DFT results

| Formula | Symmetry | System | Method | Remark | Magnetic moment [μB per atom] |
|---|---|---|---|---|---|
| Au2RbCs | Amm2, No. 38 | - | r²SCAN | - | 0.0 |
| GaCuPd2 | I4/mmm, No. 139 | - | GGA-PBEsol | - | 0.0 |
| CoTiZrSi2 | I-4m2, No. 119 | - | GGA-PBEsol | - | 0.2 |
| Be3SiB2 | I-42d, No. 122 | - | r²SCAN | - | 0.0 |
| Ti4ScN6 | Cmcm, No. 63 | - | r²SCAN | - | 0.0 |
| BaVO2H | P4/mmm | on the lattice of SrVO2H | GAM | - | 0.0 |
| Ga2Ag2TeSe3 | C2, No. 5 | - | r2SCAN+rVV10 | - | 0.0 |
| Bi2K5F12 | C2/m, No. 12 | - | r²SCAN | - | 0.0 |
| Ga2Ni8B | Immm, No. 71 | - | r²SCAN | - | 0.0 |
| Mn3Si (trimanganese silicide) | Pm-3m, No. 221 | - | r²SCAN | - | 0.4 |
| Ga2Ni5Fe | I4/mmm, No. 139 | (100) surface plane, film thickness 9.2 Å | GGA-PBEsol | - | 0.5 |
| Sr9Nb7O24 | R-3 | - | r²SCAN | the magnetic order is undecided | 0.0 |
| Ca7Co4Sn13 | P4/m | - | r²SCAN | - | 0.0 |
| Ti2Zr | C2/m, No. 12 | - | r²SCAN | - | 0.0 |
| OsBr2Cl2 | Cmmm, No. 65 | - | r2SCAN+rVV10 | - | 0.0 |
| Mg4In3Al5S16 | P-1 | - | r2SCAN+rVV10 | - | 0.0 |
| ReMoS3Se | P3m1, No. 156 | at p = 2 GPa | r²SCAN | - | 0.1 |
| AlCoU | P-62m, No. 189 | biaxially strained by +2.25% in the (0001) plane | GGA-PBEsol | - | 0.4 |
| Zr2BN | R-3m, No. 166 | - | r²SCAN | - | 0.0 |
| SrCoIn5 | P4/mmm | - | r²SCAN | - | 0.0 |
| Ti2Fe2RhPtAl2 | P-4m2 | - | r²SCAN | - | 0.0 |
| Hf2WTiO8 | Imm2 | (010) surface, 10.1 Å film | GGA-PBEsol | - | 0.1 |
| Mg5ScY6 | Immm, No. 71 | - | r²SCAN | - | 0.0 |
| Lu2CoNi3 | R-3m | - | HSE | - | 0.3 |
| MoO5Se | P-1, No. 2 | - | r2SCAN+rVV10 | - | 0.0 |
| CuFe4Ta5 | P4/mmm, No. 123 | - | GGA-PBEsol | - | 0.3 |
| Be3Ni2Zr | Cmmm, No. 65 | - | r²SCAN | - | 0.0 |
| Bi2Mn2Sr | P-3m1, No. 164 | - | HSE | - | 0.0 |
| MnZnMgSiO6 | Cmce, No. 64 | - | r2SCAN+U | - | 0.3 |
| CuGeSbO5 | C2/c | - | r²SCAN | - | 0.0 |
| Al7B18 | P6/mmm | - | r²SCAN | - | 0.0 |
| Mn4MgS3Se2 | R3m, No. 160 | - | r²SCAN | not the ground state | 2.0 |